Computed values

r2SCAN, harmonic predicts that Na3LiMo6Se8 (P-1, No. 2) has a r2SCAN ratio of the top to the bottom of the first phonon gap (1 if gapless) of 1.24, a r2SCAN ZPE of 34.8 meV atom⁻¹ and a phonon entropy at 298 K calculated with r2SCAN of 562 J/(mol K). r2SCAN+rVV10, harmonic predicts that In4AsSe (P-3m1) has a r2SCAN ratio of the top to the bottom of the first phonon gap (1 if gapless) of 1, a r2SCAN ZPE of 17.4 meV atom⁻¹ and a phonon entropy at 298 K calculated with r2SCAN of 282.0 J/(mol K). r2SCAN, harmonic gives Y2Pd5Au5 (C2/m, No. 12) a r2SCAN ratio of the top to the bottom of the first phonon gap (1 if gapless) of 1.07, a r2SCAN ZPE of 20.6 meV atom⁻¹ and a phonon entropy at 298 K calculated with r2SCAN of 514 J/(mol K). r2SCAN, harmonic gives Li2ScHfN3 (P21/m, No. 11) a r2SCAN ratio of the top to the bottom of the first phonon gap (1 if gapless) of 1, a r2SCAN ZPE of 76.3 meV atom⁻¹ and a phonon entropy at 298 K calculated with r2SCAN of 105.0 J/(mol K). r2SCAN, harmonic gives HgIr2Se4 (Fd-3m, No. 227) a r2SCAN ratio of the top to the bottom of the first phonon gap (1 if gapless) of 1, a r2SCAN ZPE of 30.4 meV atom⁻¹ and a phonon entropy at 298 K calculated with r2SCAN of 244.3 J/(mol K). r2SCAN, harmonic predicts that BaNb2O6 (barium metaniobate) (R3m, No. 160) has a r2SCAN ratio of the top to the bottom of the first phonon gap (1 if gapless) of 1.06, a r2SCAN ZPE of 63.2 meV atom⁻¹ and a phonon entropy at 298 K calculated with r2SCAN of 184.5 J/(mol K). r2SCAN+rVV10, harmonic predicts that KSiB3 (R-3m, No. 166) has a r2SCAN ratio of the top to the bottom of the first phonon gap (1 if gapless) of 1.05, a r2SCAN ZPE of 92.7 meV atom⁻¹ and a phonon entropy at 298 K calculated with r2SCAN of 66.5 J/(mol K). r2SCAN+rVV10, harmonic gives Sc3AsTe2 (R-3m, No. 166) a r2SCAN ratio of the top to the bottom of the first phonon gap (1 if gapless) of 1.12, a r2SCAN ZPE of 30.4 meV atom⁻¹ and a phonon entropy at 298 K calculated with r2SCAN of 201.6 J/(mol K).